DFT results

Within BEEF-vdW, MgVRh4Ga2 (space group P4/mmm) is found to have a cell volume (Z = 1) of 114.2 Å³ and a volume per atom of 14.28 Å³.
PrCoGa (space group Pnma) was studied in r2SCAN, where its cell volume (Z = 4) equals 238.0 Å³.
Within PBEsol, Ba2FeSnO6 (space group P4/mmm) is found to have a cell volume of 131.0 Å³, a number of atoms in the cell of 10 and a volume per atom of 13.10 Å³.
HfNiCuAl (space group P-3m1) was studied in r2SCAN, where its cell volume (8 atoms) equals 116.8 Å³.
Within r2SCAN, Al2BiSbO8 (space group Cmmm) is found to have a cell volume of 256.0 Å³ and a number of atoms in the cell of 24.
Within r2SCAN, MnP-type NiSi is found to have a cell volume of 95.12 Å³ and a number of atoms in the cell of 8.
AuPO4 (space group C2/c) was studied in WC, where its cell volume (Z = 4) equals 353.1 Å³.
Nb4TiC2N3 (space group P-6m2) was studied in PBE, where its cell volume (10 atoms) equals 110.3 Å³.
ordered Hg0.5Zn1.5SnO3 (space group P4mm) was studied in r2SCAN+rVV10, where its cell volume (12 atoms) equals 175.3 Å³.
Within r2SCAN, ordered Ba0.75Sr0.25Al2 (space group R3m) is found to have a cell volume (hexagonal axes, 36 atoms) of 904.3 Å³.
CaNiPH (space group P6_3mc) was studied in MACE-MPA-0 (machine-learned potential), where its cell volume (8 atoms) equals 120.0 Å³.
Zn7Mn2O9 (space group P31m) was studied in r2SCAN+U, where its cell volume equals 218.0 Å³, its number of atoms in the cell equals 18 and its volume per atom equals 12.11 Å³.